* Re3MoO12 in P4/mmm, no. 123: DFT-PBE conventional cell volume (Z = 1) 215.6 Å³
* La2GaSi2 in Immm: DFT-r2SCAN conventional cell volume 237.4 Å³, number of atoms in the cell 10
* Tl2PdSe2 in Immm: DFT-r2SCAN conventional cell volume 267.0 Å³, number of formula units Z 2, volume per atom 26.70 Å³
* Sr2AuAs in R-3m, no. 166: TPSS conventional cell volume (hexagonal axes, Z = 3) 389.9 Å³
* CuBiBr4 in R-3m: DFT-PBE conventional cell volume (hexagonal axes) 537.4 Å³, number of atoms in the cell 18
* SrMgAu2Zn2 in P-3m1, no. 164: PET-OMat-S (machine-learned potential) conventional cell volume (Z = 1) 129.3 Å³
* TaV3Co4Ge4 in Pm: N12 conventional cell volume (Z = 1) 152.9 Å³, volume per atom 12.74 Å³
* WICl2 in Cmcm, no. 63: r²SCAN+U+rVV10 conventional cell volume (16 atoms) 497.8 Å³